Formula, Symmetry, Functional, Result
Sc5Co4Sn, P4/mmm, r2SCAN, ρλ product along the least favorable axis 61.3 ×10⁻¹⁶ Ω m²; transport spin polarization Pt 58 %
Ca₂PtY, "Amm2, #38", r2SCAN, ρλ product along the least favorable axis 35.8 ×10⁻¹⁶ Ω m²
O₆SbSr₃, "R-3, #148", r2SCAN, ρλ product along the least favorable axis 63.4 ×10⁻¹⁶ Ω m²; transport spin polarization Pt -100 %
Ba₇In₂P₂, "Cmmm, #65", r2SCAN, ρλ product along the least favorable axis 77.1 ×10⁻¹⁶ Ω m²; transport spin polarization Pt 21 %
Mg₁₁RhSr, "C2/m, #12", r2SCAN, ρλ product along the least favorable axis 20.1 ×10⁻¹⁶ Ω m²
Au₃CuLa₃, "Imm2, #44", r2SCAN, ρλ product along the least favorable axis 24.6 ×10⁻¹⁶ Ω m²
La2CuGa3, P-6m2, r2SCAN, ρλ product along the least favorable axis 26.9 ×10⁻¹⁶ Ω m²
Li₆S₇Sb₂, "C2/m, #12", r2SCAN, ρλ product along the least favorable axis 358 ×10⁻¹⁶ Ω m²
Bi₂PdPt₂, "R-3m, #166", r2SCAN, ρλ product along the least favorable axis 18.6 ×10⁻¹⁶ Ω m²
Ta4NbGe3, I4/mcm, r2SCAN, ρλ product along the least favorable axis 30.3 ×10⁻¹⁶ Ω m²
CuNiPdSe4, Imma, r2SCAN, ρλ product along the least favorable axis 30.5 ×10⁻¹⁶ Ω m²; transport spin polarization Pt 59 %
Ni₆Zn₅Zr, "P2/m, #10", r2SCAN, ρλ product along the least favorable axis 27.2 ×10⁻¹⁶ Ω m²
Au₃Cu₂Ge, "P4/mmm, #123", r2SCAN, ρλ product along the least favorable axis 12.2 ×10⁻¹⁶ Ω m²
MgNi7As2, I4/mmm, r2SCAN, ρλ product along the least favorable axis 17.1 ×10⁻¹⁶ Ω m²
Au₁₃Ga₅, "Pm, #6", r2SCAN, ρλ product along the least favorable axis 17.9 ×10⁻¹⁶ Ω m²
Y2GeSi, Amm2, r2SCAN, ρλ product along the least favorable axis 68.3 ×10⁻¹⁶ Ω m²
Mg₈Pd₂Sn, "C2/m, #12", r2SCAN, ρλ product along the least favorable axis 21.8 ×10⁻¹⁶ Ω m²
Ga₂MgPt₂Y, "P-3m1, #164", r2SCAN, ρλ product along the least favorable axis 11.5 ×10⁻¹⁶ Ω m²
NbNiAuAl, P4mm, r2SCAN, ρλ product along the least favorable axis 13.4 ×10⁻¹⁶ Ω m²
P₃Rh₄TiY₂, "P-4m2, #115", r2SCAN, ρλ product along the least favorable axis 29.9 ×10⁻¹⁶ Ω m²
Bi₅Ca, "Cmmm, #65", r2SCAN+rVV10, ρλ product along the least favorable axis 20.9 ×10⁻¹⁶ Ω m²
NiRh₃Sr₂, "R-3m, #166", r2SCAN, ρλ product along the least favorable axis 21.1 ×10⁻¹⁶ Ω m²; transport spin polarization Pt 6 %
AgAl₄Pt₃Y₂, "P-4m2, #115", r2SCAN, ρλ product along the least favorable axis 28.2 ×10⁻¹⁶ Ω m²
Ga₂Sn, "P6₃/mmc, #194", r2SCAN, ρλ product along the least favorable axis 8.34 ×10⁻¹⁶ Ω m²
Sc3Ag2Ga, P4/mmm, r2SCAN, ρλ product along the least favorable axis 19.2 ×10⁻¹⁶ Ω m²
CaCuZn₆, "P4/mmm, #123", r2SCAN, ρλ product along the least favorable axis 13.4 ×10⁻¹⁶ Ω m²
In₂La₃Y, "Pmc2₁, #26", r2SCAN, ρλ product along the least favorable axis 48.0 ×10⁻¹⁶ Ω m²
La₂Mg₃Sn₄, "Cmce, #64", r2SCAN, ρλ product along the least favorable axis 46.2 ×10⁻¹⁶ Ω m²
MoPt2-type CrNi₂, "Immm, #71", r2SCAN, ρλ product along the least favorable axis 16.1 ×10⁻¹⁶ Ω m²
Mg4Ir2Au, I4/mmm, r2SCAN, ρλ product along the least favorable axis 69.9 ×10⁻¹⁶ Ω m²
BiEuFO₂, "P2₁/m, #11", r2SCAN, ρλ product along the least favorable axis 157 ×10⁻¹⁶ Ω m²; transport spin polarization Pt -68 %
TaPd4In, C2/m, r2SCAN, ρλ product along the least favorable axis 19.0 ×10⁻¹⁶ Ω m²